Simulation summary

At the r2SCAN level, tetragonal RhCu4 in I4/m shows a cell volume V (Z = 2) of 120.5 Å³.
At the r2SCAN level, Th4Ru7Sb6 in Im-3m shows a cell volume V of 699.7 Å³ and a number of atoms in the cell of 34.
At the r2SCAN+rVV10 level, tetragonal LiPt2Zn in I4/mmm shows a cell volume V of 215.2 Å³ and a number of atoms in the cell of 16.
At the r2SCAN level, tetragonal ZrVAl6 in P4/mmm shows a cell volume V (8 atoms) of 127.6 Å³.
According to PBEsol, β-SrSi2 in I41/amd has a cell volume V (12 atoms) of 264.3 Å³.
At the PBE+D3(BJ) level, orthorhombic Sb4Se5S in Pmn2_1 shows a cell volume V of 520.9 Å³ and a number of atoms in the cell of 20.
According to HSE06, orthorhombic MgPb2S2Se in Immm has a cell volume V of 292.9 Å³ and a number of atoms in the cell of 12.
According to PBEsol, rhombohedral SrSc2TiO6 in R32 has a cell volume V (hexagonal axes) of 370.9 Å³ and a number of formula units Z of 3.
At the PBEsol level, tetragonal SmTiGe in I4/mmm shows a cell volume V of 256.6 Å³ and a number of atoms in the cell of 12.
According to PET-MAD-S 1.6 (machine-learned potential), rhombohedral KBrCl2 in R-3m has a cell volume V (hexagonal axes, Z = 3) of 481.9 Å³ and a volume per atom of 40.16 Å³.
According to r2SCAN, trigonal BaRu2O6 in P-31m has a cell volume V of 133.0 Å³ and a number of atoms in the cell of 9.
According to PBEsol, HfGeO4 in P21/c has a cell volume V (12 atoms) of 130.0 Å³.